DFT results

FeNiP (iron nickel phosphide) (P4/nmm, No. 129) by DFT-r2SCAN -> mean Bader basin volume (Fe) 9.4 Å³, mean Bader basin volume (Ni) 10.7 Å³, mean Bader basin volume (P) 14.0 Å³
PrNiIn intermetallic (P-62m, No. 189) by DFT-r2SCAN -> mean on site force constant (Pr) 84 N/m, mean on site force constant (Ni) 52 N/m, mean on site force constant (In) 88 N/m
Sc4Au3Sn (R-3m) by DFT-r2SCAN -> field gradient Vzz (Sn) 4.46 ×10²¹ V/m², field gradient's asymmetry (Sn) 0.00
BiSbTe₃ (P2/m, No. 10), neutral Bi vacancy (V_Bi), under bismuth-rich conditions by r2SCAN+rVV10 -> unrelaxed formation energy 1.99 eV